Simulation summary

BaTiN₂ in P4/nmm was studied in optB88-vdW, where its unit cell volume equals 129.6 Å³ and its number of atoms in the cell equals 8.

SnTeO₄ in Pnma was studied in MACE-MPA-0 (machine-learned potential), where its unit-cell volume (Z = 4) equals 473.9 Å³.

SrCa3MnO5 in Cm was studied in r2SCAN+U, where its volume of the conventional unit cell equals 554.8 Å³ and its number of formula units Z equals 4.

BeHg₄Te₅ in I4̄ was studied in optPBE-vdW, where its unit cell volume (20 atoms) equals 677.4 Å³ and its volume per atom equals 33.87 Å³.

Within SevenNet-0 (machine-learned potential), PdNi₅ in P6̄2m is found to have a unit-cell volume (Z = 1) of 69.70 Å³.

BaSr₂SnS₄ in P4/mmm was studied in r2SCAN meta-GGA, where its unit cell volume (Z = 1) equals 227.4 Å³.

Within GGA-PBE, Ba₂IrCuGe₂ in P2₁ is found to have a unit-cell volume (Z = 2) of 310.9 Å³.

Within GGA-PBEsol, BaPt₄Ag in F4̄3m is found to have a unit cell volume of 450.1 Å³ and a number of formula units Z of 4.

Within GGA-PBE, NaOH in P4/nmm (remark: doubtful) is found to have a cell volume (6 atoms) of 88.92 Å³.

Within GGA-PBEsol, CaZn2SeO6 in R3 is found to have a unit cell volume (hexagonal axes, Z = 3) of 329.5 Å³ and a volume per atom of 10.98 Å³.

Na₂Ge₂Se₅ in Cmcm was studied in r2SCAN+rVV10, where its cell volume equals 1961 Å³, its number of formula units Z equals 8 and its volume per atom equals 27.24 Å³.

normal spinel Mg₂SnO₄ was studied in r2SCAN meta-GGA, where its cell volume (Z = 8) equals 629.9 Å³ and its volume per atom equals 11.25 Å³.

Within r2SCAN+rVV10, C₁₃H₁₅BrO₃ in P2₁ is found to have a cell volume of 618.9 Å³, a number of formula units Z of 2 and a volume per atom of 9.670 Å³.

Nb₂Cu in P4/nmm was studied in r2SCAN meta-GGA, where its unit-cell volume (Z = 2) equals 96.38 Å³ and its volume per atom equals 16.06 Å³.

Within HSEsol, BaNiRuGe₂ in F222 is found to have a unit cell volume of 397.7 Å³ and a number of atoms in the cell of 20.

Cs₂Rb₂NiPdSe₄ in Pmm2 was studied in HSE06 hybrid DFT, where its unit cell volume (10 atoms) equals 307.0 Å³ and its volume per atom equals 30.70 Å³.

TaV3Pt4Al4 in P-43m was studied in HSE06 hybrid DFT, where its unit cell volume (Z = 1) equals 203.7 Å³.

Within PET-MAD-S 1.6 (machine-learned potential), InGa₂N₂As in P3m1 is found to have a unit cell volume (6 atoms) of 97.47 Å³.

Pb₂MoO₄ in I4/mmm was studied in r2SCAN meta-GGA, where its cell volume V (14 atoms) equals 202.1 Å³.

Within r2SCAN meta-GGA, BaPtIn₃ in I4mm is found to have a unit-cell volume of 270.1 Å³ and a number of atoms in the cell of 10.

Within r2SCAN meta-GGA, Ba2IrCu in R3m is found to have a unit cell volume (hexagonal axes, Z = 3) of 424.6 Å³.

Within rMS-RPBEl, AuPb in P2₁/m is found to have a unit cell volume of 95.82 Å³, a number of atoms in the cell of 4 and a volume per atom of 23.96 Å³.

SrIr₂Ge₂ in I4/mmm was studied in r2SCAN+rVV10, where its unit cell volume (Z = 2) equals 187.6 Å³.

Cs₂AgBiCl₆ double perovskite in Fm3̄m was studied in vdW-DF-cx, where its unit-cell volume equals 1250 Å³, its number of formula units Z equals 4 and its volume per atom equals 31.26 Å³.